Calculated properties

With DFT (r2SCAN), we obtain for AuCuMg2 [Fm-3m, no. 225] a plasma frequency of 8.40 eV, an RMS Fermi velocity of 12.9 ×10⁵ m/s and a product of resistivity and mean free path of 9.12 ×10⁻¹⁶ Ω m².
With r2SCAN+U, we obtain for TaGaMn$_{2}$O$_{6}$ [R3] an elastic shear modulus of 81 GPa and a Young's modulus (Y) of 213 GPa.
With DD-RSH-CAM, we obtain for interstitial O in bismuth arsenate [P2$_{1}$/c] a (+2/+1) CTL above the VBM of 1.79 eV, a (+2/+1) CTL below the CBM of 4.03 eV, a (+1/0) CTL above the VBM of 1.87 eV, a (+1/0) CTL below the CBM of 3.94 eV, a (0/-2) CTL above the VBM of 3.00 eV and a (0/-2) CTL below the CBM of 2.82 eV.
Calculations on GaN/Al0.3125Ga0.6875N on Al0.3125Ga0.6875N(0001) with HSE06 + spin-orbit coupling (remark: this method failed a lab check: barrier for holes) yield a valence band step from the second layer to the first layer of 0.266 eV.
With r2SCAN+rVV10, we obtain for PaCs$_{2}$I$_{4}$Br$_{2}$ [C2/m] a Pa–Br nearest-neighbor distance of 2.76 Å, a Pa–I nearest-neighbor distance of 3.04 Å and a Cs–Br nearest-neighbor distance of 3.72 Å.
With PBE0, we obtain for Ta$_{2}$KCsO$_{6}$ [Fm$\bar{3}$m] (remark: doubtful: it includes the strain energy of another functional's geometry) a mixing enthalpy with respect to Pm$\bar{3}$m KTaO$_{3}$ and Pm$\bar{3}$m CsTaO$_{3}$ of 14.06 meV per atom.
With DFT (r2SCAN), we obtain for Zn$_{7}$MgSe$_{8}$ [F$\bar{4}$3m] an incompressibility of 63 GPa.
With DFT (r2SCAN), we obtain for Al$_{6}$Zn$_{2}$Mg [C2/m] a Zn-3d N(E$_{F}$) per eV per Zn atom of 0.016 and an Al-3p N(E$_{F}$) per eV per Al atom of 0.30.
With DFT-PBEsol, we obtain for Cu substituting for Fe in MnFe2Si [Fm-3m] (1 in 16) a unit cell dimension a of 5.532 Å, a mean dopant-site bond length (CN = 8) of 2.404 Å and a volume change per atom of 0.664 %.
With r2SCAN+rVV10, we obtain for Al$_{2}$NiS$_{4}$ [C2/m] (remark: doubtful) a CBM effective mass of 1.49 m0.
Calculations on PaCo$_{2}$O$_{6}$ [P$\bar{3}$1m] with r2SCAN+U yield an electron DOS mass m$_{de}$ of 13 m0, an effective conduction band density of states (300 K) of 1.2e+21 cm⁻³, an energy separation to the next conduction band of the same spin of 0.00 eV, a hole mass of 2.7 m0, a hole density-of-states effective mass of 3.4 m0 and a 300 K effective density of valence-band states N$_{V}$ of 1.5e+20 cm⁻³.
With hybrid DFT (HSE06), we obtain for Sr2BN2Br [R-3m] a magnetic moment of 0.00 μB per atom.
Calculations on PdTiSc$_{2}$ [P4/mmm] with DFT (r2SCAN) yield a density of states within about 0.2 eV of the Fermi energy of 1.135 states/eV per atom, a Fermi-surface average of v$_{F}$ of 2.576 10⁵ m/s, a Voigt–Reuss–Hill shear modulus of 43.49 GPa, a Young's modulus (Voigt–Reuss–Hill average) of 113.1 GPa, a single-crystal elastic constant C11 of 158.8 GPa and a single-crystal elastic constant C12 of 61.79 GPa.
With DFT (r2SCAN), we obtain for Ni$_{5}$MnGe [P4/mmm] an ε″ (interband, 3 eV) of 12 and an ε″ (interband, 5 eV) of 7.9.
Calculations on amorphous Si67Nb21Zr12 oxide with r2SCAN with HSE06's shift (remark: a learned potential made the glass) yield a computed optical gap E$_{opt}$ from Tauc extrapolation of 4.867 eV and a n(633 nm) of 1.653.
Calculations on TaV2ZnC2 [P63/mmc] with DFT (r2SCAN) yield a magnetic moment of 0.00 μB per atom.
With hybrid DFT (HSE06), we obtain for InB2NSb2 [P3m1] a computed E$_{g}$ of 0.00 eV.
Calculations on NbVSe5 [P21/m] with r2SCAN+rVV10 yield a mean Bader charge on niobium atoms of 1.65 e, a mean Bader charge on vanadium atoms of 1.39 e and a mean Bader charge on selenium atoms of -0.61 e.
With DFT (r2SCAN), we obtain for BiPb$_{2}$YO$_{6}$ [C2/m] a mean atomic volume of 15.2 Å^3/atom.
Calculations on AgBaF$_{6}$ [P$\bar{1}$] with DFT (r2SCAN) yield an elastic stiffness constant C$_{45}$ of 3.6 GPa, an elastic stiffness constant C$_{46}$ of 3.6 GPa and an elastic stiffness constant C$_{56}$ of 7.8 GPa.
With DFT (r2SCAN), we obtain for Sr2ZnSnO5 [Cmc21] (remark: signs depend on the cell's orientation) a r23 Pockels coefficient of 3.40 pm/V, a r33 Pockels coefficient of 2.31 pm/V, a r13 Pockels coefficient of 2.07 pm/V, a r42 Pockels coefficient of 1.04 pm/V and a r51 Pockels coefficient of 0.01 pm/V.
Calculations on NbTiC$_{2}$ [Pmm2] (keeping the WNbC$_{2}$ lattice) with optB86b-vdW yield a density of states within about 0.2 eV of the Fermi energy of 0.852 states/eV per atom and a Fermi-surface average of v$_{F}$ of 2.657 10⁵ m/s.
Calculations on CoRh6Ga5 [Immm] with DFT (r2SCAN) yield a mean Bader charge on cobalt atoms of 0.46 e, a mean Bader charge on rhodium atoms of -0.64 e and a mean Bader charge on gallium atoms of 0.67 e.
With HSE06+D3(BJ), we obtain for Pt$_{4}$S$_{3}$Se$_{3}$Te$_{2}$ [Cm] a density of states within about 0.4 eV of the Fermi energy of 0.172 states/eV per atom.
With r2SCAN+rVV10, we obtain for SnHgSe [R3m] a mean Bader charge on mercury atoms of -0.02 e, a mean Bader charge on tin atoms of 0.75 e and a mean Bader charge on selenium atoms of -0.73 e.
Calculations on melt-quenched amorphous Fe$_{83}$Mo$_{5}$P$_{12}$ with DFT (r2SCAN) (remark: a learned potential made the glass) yield a dens. of 7.50 g/cm3.
With DFT (r2SCAN), we obtain for ScNaGeO$_{4}$ [I$\bar{4}$] a mass per unit volume of 3.013 g/cm3, an average nearest-neighbour interatomic distance of 1.876 Å, a unit cell dimension a of 5.040 Å, a unit-cell edge length c of 8.876 Å and an average of the 4 shortest interatomic distances from the Sc site of 1.968 Å.
Calculations on Mn$_{8}$WSc$_{3}$ [P1] with DFT (r2SCAN) yield an incompressibility of 74 GPa.
With DFT-PBEsol, we obtain for LaFe4Sb12 [Im-3] a magnetic moment of 0.05 μB per atom.
Calculations on TiCrSe$_{4}$ [P2/m] with r2SCAN+rVV10 yield an incompressibility of 37 GPa.
With DFT (r2SCAN), we obtain for CuAgIn2 [Amm2] an absorption cross section per unit volume of a small sphere in water from 400 to 700 nm of 9.9 μm²/μm³ and an absorption cross section per unit volume of a small sphere in water from 700 to 1350 nm of 2.3 μm²/μm³.
With r2SCAN+rVV10, we obtain for Pu2AgTlCl8 [P2/m, no. 10] an energy above the hull (EAH) of 98 meV per atom, a cohesive energy of 3.86 eV per atom, a mass per unit volume of 5.06 g/cm3 and a formation energy with SOC of -1.871 eV per atom.